BeSiAs2 (space group Pna21) by SevenNet-0 (machine-learned potential) → volume of the unit cell 309.4 Å³, number of atoms in the cell 16
ZrSiC2 (space group P3m1) by MACE-MPA-0 (machine-learned potential) → unit cell volume 109.1 Å³, number of formula units Z 2
orthorhombic ordered Sn0.5Ge0.5 (space group Pmma) by r2SCAN meta-GGA → volume of the unit cell (4 atoms) 115.4 Å³
cubic CuNbRu2 (space group Fm-3m) by HSE06 hybrid DFT → cell volume (16 atoms) 224.7 Å³
orthorhombic Al2Ge2SSe3 (space group Fmm2) by HSE06 hybrid DFT → volume of the conventional unit cell (32 atoms) 727.1 Å³
monoclinic AlGaIn2P3Sb (space group Cm) by r2SCAN meta-GGA → cell volume V 400.3 Å³, number of formula units Z 2, volume per atom 25.02 Å³
tetragonal magnesium selenide (MgSe) (space group P4/nmm) by rev-vdW-DF2 → unit cell volume (Z = 2) 95.09 Å³, volume per atom 23.77 Å³
triclinic Li4NaNbO5 (space group P-1) by r2SCAN meta-GGA → unit cell volume (22 atoms) 224.0 Å³, volume per atom 10.18 Å³
rhombohedral MgS2Te2Zn3 (space group R3m) by OFR2 → unit cell volume (hexagonal axes) 584.8 Å³, number of formula units Z 3
tetragonal Ag2CdLi (space group P4/mmm) by PET-MAD-S 1.6 (machine-learned potential) → unit cell volume (Z = 1) 68.51 Å³, volume per atom 17.13 Å³
hexagonal Cu3Zr (space group P63/mmc) by r2SCAN meta-GGA → unit cell volume 115.7 Å³, number of formula units Z 2
monoclinic CdPb2S2Se2Sn (space group Pm) by GGA-PBEsol → unit cell volume 597.5 Å³, number of formula units Z 3
Ag9Pt (space group P4/mmm) by r2SCAN meta-GGA → volume of the unit cell 170.1 Å³, number of formula units Z 1, volume per atom 17.01 Å³
monoclinic CdCu2HgMg4Se8 (space group Pm) by r2SCAN meta-GGA → unit cell volume 405.5 Å³, number of formula units Z 1
La6SbAs2Te3 (space group C2/m) by DFT-LDA → unit cell volume 743.4 Å³, number of atoms in the cell 24
monoclinic AlCu (space group P21/m) by BEEF-vdW → volume of the conventional unit cell 55.65 Å³, number of atoms in the cell 4
tetragonal ordered Zr0.5Ti0.5S2 (space group P-4m2) by SevenNet-l3i5 (machine-learned potential) → conventional cell volume 121.7 Å³, number of atoms in the cell 6, volume per atom 20.28 Å³
MgScTe2 (space group R3m) by r2SCAN meta-GGA → unit cell volume (hexagonal axes, 12 atoms) 313.6 Å³
monoclinic AcCuH6Sr (space group Cm) by r²SCANh → unit cell volume (18 atoms) 213.8 Å³
tetragonal Al2Mg (space group P4/nmm) by r²SCAN+rVV10 → cell volume 107.0 Å³, number of atoms in the cell 6
wurtzite CdO (space group P63mc) by LAK → unit-cell volume 68.54 Å³, number of formula units Z 2
Na2NiAs2 (space group Cmcm) by DFT-LDA → unit cell volume 387.8 Å³, number of formula units Z 4
orthorhombic Ag2FeS4Sn (space group Fmm2) by GGA-PBEsol → volume of the unit cell 697.9 Å³, number of formula units Z 4, volume per atom 21.81 Å³
rhombohedral Ag2BaRh (space group R-3m) by HSE06 hybrid DFT → unit cell volume (hexagonal axes, Z = 3) 307.1 Å³
cubic Ga2In6O8Pt (space group Fm-3m) by r2SCAN meta-GGA → unit cell volume (68 atoms) 1009 Å³, volume per atom 14.84 Å³
Y3AgO (space group P4/mbm) by r2SCAN meta-GGA → unit cell volume (Z = 2) 212.9 Å³
orthorhombic AgLaPd5S8Th (space group Pmm2) by GGA-PBEsol → unit cell volume 302.9 Å³, number of atoms in the cell 16
rhombohedral F6LiU (space group R-3) by r²SCAN+U → cell volume (hexagonal axes, Z = 3) 338.6 Å³, volume per atom 14.11 Å³
rock-salt zinc sulfide (space group Fm-3m) by HISS → volume of the conventional unit cell 129.4 Å³, number of atoms in the cell 8, volume per atom 16.18 Å³
rhombohedral Mg3S2Se5Zn4 (space group R3m) by GGA-PBE → cell volume V (hexagonal axes) 1004 Å³, number of formula units Z 3
Sc2SeS (space group R-3m) by optB88-vdW → volume of the conventional unit cell (hexagonal axes) 229.1 Å³, number of formula units Z 3, volume per atom 19.09 Å³
CuNbCl6 (space group R3) by r²SCAN+rVV10 → cell volume (hexagonal axes, Z = 3) 573.6 Å³